Na$_{3}$TeO$_{3}$F$_{3}$ in R3 was studied in r2SCAN, where its electron effective mass m* equals 0.69 m_0.